Calculated properties

Compound  Space group  System  Functional  Remark  Result
FeBa2S3  Pnma, orthorhombic  for T = 300 K  r2SCAN+rVV10  -  cubic force at classical thermal amplitudes (% of harmonic) 20; percent 4-phonon contribution to τ⁻¹ of heat-carrying phonons 5; percentage of lattice thermal conductivity from wave-like tunnelling 5
VMgCuO4  Cmcm, orthorhombic  magnesium-on-vanadium antisite defect (Mg_V)  r2SCAN with HSE06 band edges  further charges may be stable  emission bandwidth at 300 K for hole capture by a center of charge -2 0.30 eV
MnLi3O4  Pmn21, orthorhombic  -  HSE06  -  highest Mn on-site moment magnitude within atom-centered spheres 1.60 Bohr magnetons
Zn6PtBa2  P-3m1, trigonal  -  r2SCAN  -  absolute value of eQV_zz/h at the zinc nucleus 16.8 MHz; highest nuclear quadrupole resonance frequency of zinc 5.04 MHz
Rb2V3O8  P4bm  (100) surface, ending in O over Rb  r2SCAN+U  -  on-site magnetic moment μ of the outermost V atoms 0.01 Bohr magnetons
cubic CdTe  -  -  G₀W₀@r2SCAN (with r2SCAN's spin-orbit coupling added)  -  calculated energy difference between the lowest direct and fundamental quasiparticle gaps (G₀W₀ including spin–orbit coupling) 0.00 eV
SnLa4GeN  Cmcm, orthorhombic  119Sn Mössbauer resonance  r2SCAN  -  δ_IS (Sn, rel. to CaSnO3 or SnO2) 1.84 mm/s; ΔE_Q(Sn) 0.48 mm/s; V_zz(Sn) -5.49 ×10²¹ V/m²; η_Q(Sn) 0.54
PdScB  Cmmm, orthorhombic  -  r2SCAN  -  formation energy from the elements -0.83 eV/atom
Mn2CaSb2  P21/m, monoclinic  constrained to the CaMn2Bi2 lattice  PBEsol  -  nearest-neighbor distance averaged over all atoms 2.807 Å; average distance from the Sb site to its first coordination shell 2.868 Å
Zn9Cu3Zr  C2/m, monoclinic  -  r2SCAN  metallic, and in good metals electrons carry most of the heat  B/G 1.94; longitudinal sound velocity 5.03 km s⁻¹; shear sound velocity 2.78 km s⁻¹; Debye-averaged speed of sound 3.10 km s⁻¹; Debye temperature θ_D 384 K; minimum lattice contribution to the thermal conductivity 1.0 W/m-K
AlFe2La2  Cmmm, orthorhombic  -  r2SCAN  -  mean atoms-in-molecules (AIM) basin volume for La 24.1 Å³; mean atoms-in-molecules (AIM) basin volume for Fe 19.9 Å³; mean atoms-in-molecules (AIM) basin volume for Al 27.5 Å³
CeSiBO5  P31, trigonal  -  HSE06  -  calculated minimum vertical gap between the valence and conduction bands 4.69 eV
Ti2Rh2SbAs  P-4m2  -  r2SCAN  -  formation energy from the elements -0.96 eV/atom
Y3SbO7 (011) surface  Cmcm, orthorhombic  top layer O, then 2 O  r2SCAN  -  surface formation energy 1.08 J m⁻²
SrTeSe2  Pm, monoclinic  hole transport  HSE06 with spin–orbit coupling  -  Seebeck coefficient (1e+18 cm⁻³ doping, 600 K) 545 μV/K; Seebeck coefficient (1e+19 cm⁻³ doping, 600 K) 351 μV/K; Seebeck coefficient (1e+20 cm⁻³ doping, 600 K) 179 μV/K; Seebeck coefficient (1e+21 cm⁻³ doping, 600 K) 69 μV/K
AlInP2  P-4m2, tetragonal  n-type conduction  HSE06 with spin–orbit coupling  -  Seebeck coefficient (1e+18 cm⁻³ doping, 300 K) -414 μV/K; Seebeck coefficient (1e+19 cm⁻³ doping, 300 K) -232 μV/K; Seebeck coefficient (1e+20 cm⁻³ doping, 300 K) -108 μV/K; Seebeck coefficient (1e+21 cm⁻³ doping, 300 K) -39 μV/K